Simulation summary

Calculations on Cr₆MgGe₆ in Amm2, no. 38 with r2SCAN yield a mean Bader charge (Mg) of 1.64 e, a mean Bader charge (Cr) of 0.51 e and a mean Bader charge (Ge) of -0.79 e. With r2SCAN, we obtain for Zn₂CoTa in P4mm, no. 99 a mean Bader charge (Ta) of 0.73 e, a mean Bader charge (Co) of -0.48 e and a mean Bader charge (Zn) of -0.12 e. With r²SCAN+rVV10, we obtain for C₅H₆ClNO₅ in P1̄, no. 2 a mean Bader charge (C) of 0.34 e, a mean Bader charge (H) of 0.29 e, a mean Bader charge (O) of -1.08 e, a mean Bader charge (N) of -1.34 e and a mean Bader charge (Cl) of 3.32 e. With r2SCAN, we obtain for Sn₂ZnNiLa in P4/nmm, no. 129 a mean Bader charge (La) of 1.49 e, a mean Bader charge (Ni) of -0.66 e, a mean Bader charge (Zn) of -0.12 e and a mean Bader charge (Sn) of -0.35 e. With r2SCAN, we obtain for Au₆ScCa₅ in Cmmm, no. 65 a mean Bader charge (Ca) of 1.38 e, a mean Bader charge (Sc) of 1.64 e and a mean Bader charge (Au) of -1.42 e. With r2SCAN, we obtain for Ga₂IrLa₂ in C2/m, no. 12 a mean Bader charge (La) of 1.35 e, a mean Bader charge (Ir) of -1.67 e and a mean Bader charge (Ga) of -0.52 e. Calculations on ZnInF₅·7H₂O in P1̄, no. 2 with r²SCAN+rVV10 yield a mean Bader charge (Zn) of 1.46 e, a mean Bader charge (In) of 2.18 e, a mean Bader charge (O) of -1.27 e, a mean Bader charge (H) of 0.65 e and a mean Bader charge (F) of -0.78 e. Calculations on HfBeCs₂Te₄ in Fddd, no. 70 with r²SCAN+rVV10 yield a mean Bader charge (Cs) of 0.80 e, a mean Bader charge (Be) of 1.52 e, a mean Bader charge (Hf) of 1.71 e and a mean Bader charge (Te) of -1.21 e. With r²SCAN+rVV10, we obtain for AlLa₅Te₄ in I4/m, no. 87 a mean Bader charge (La) of 1.46 e, a mean Bader charge (Al) of -1.65 e and a mean Bader charge (Te) of -1.41 e. Calculations on C₈H₈S₄ in P2₁/c, no. 14 with r²SCAN+rVV10 yield a mean Bader charge (C) of -0.17 e, a mean Bader charge (H) of 0.03 e and a mean Bader charge (S) of 0.29 e. With r²SCAN+rVV10, we obtain for In₂BaAs in P4mm, no. 99 a mean Bader charge (Ba) of 1.26 e, a mean Bader charge (In) of 0.01 e and a mean Bader charge (As) of -1.27 e. Calculations on Ta3Nb2Au in P4/mmm with r2SCAN yield a mean Bader charge (Ta) of 0.36 e, a mean Bader charge (Nb) of 0.16 e and a mean Bader charge (Au) of -1.40 e. With r2SCAN, we obtain for Zr₂CrSe₄ in C2/m, no. 12 a mean Bader charge (Cr) of 1.06 e, a mean Bader charge (Zr) of 1.82 e and a mean Bader charge (Se) of -1.17 e. Calculations on Cu₂Co₁₅La₂ in R3̄m, no. 166 with r2SCAN yield a mean Bader charge (La) of 1.45 e, a mean Bader charge (Co) of -0.18 e and a mean Bader charge (Cu) of -0.13 e. Calculations on Ti6PdIn in Pm-3 with r2SCAN yield a mean Bader charge (Ti) of 0.68 e, a mean Bader charge (Pd) of -2.36 e and a mean Bader charge (In) of -1.70 e. Calculations on AuNiTi in I4mm, no. 107 with r2SCAN yield a mean Bader charge (Ti) of 1.53 e, a mean Bader charge (Ni) of -0.48 e and a mean Bader charge (Au) of -1.04 e. With r2SCAN, we obtain for Ag₂RhMg₃ in P4/mmm, no. 123 a mean Bader charge (Mg) of 1.56 e, a mean Bader charge (Rh) of -2.00 e and a mean Bader charge (Ag) of -1.34 e. Calculations on Sn₃RhBa₃ in C2/m, no. 12 with r2SCAN yield a mean Bader charge (Ba) of 1.18 e, a mean Bader charge (Rh) of -1.06 e and a mean Bader charge (Sn) of -0.83 e. Calculations on TaAg₃S₄ in P4̄3m, no. 215 with r²SCAN+rVV10 yield a mean Bader charge (Ag) of 0.40 e, a mean Bader charge (Ta) of 1.95 e and a mean Bader charge (S) of -0.78 e. With r2SCAN, we obtain for Ni9AlSi2 in P4/mmm a mean Bader charge (Ni) of -0.33 e, a mean Bader charge (Al) of 2.06 e and a mean Bader charge (Si) of 0.46 e. With r²SCAN+U, we obtain for WP₂O₇ in P2₁, no. 4 a mean Bader charge (W) of 2.68 e, a mean Bader charge (P) of 3.90 e and a mean Bader charge (O) of -1.50 e. With r²SCAN+rVV10, we obtain for Bi₂Ba₅P in Pnma, no. 62 a mean Bader charge (Ba) of 1.13 e, a mean Bader charge (Bi) of -1.86 e and a mean Bader charge (P) of -1.93 e. With r²SCAN+U, we obtain for TlCrS₂O₈ in P3̄, no. 147 a mean Bader charge (Tl) of 0.89 e, a mean Bader charge (Cr) of 2.02 e, a mean Bader charge (S) of 4.10 e and a mean Bader charge (O) of -1.39 e. Calculations on PdMg₃Y₃Ge₂ in P6̄2m, no. 189 with r2SCAN yield a mean Bader charge (Y) of 1.58 e, a mean Bader charge (Mg) of 1.43 e, a mean Bader charge (Pd) of -3.82 e and a mean Bader charge (Ge) of -2.60 e.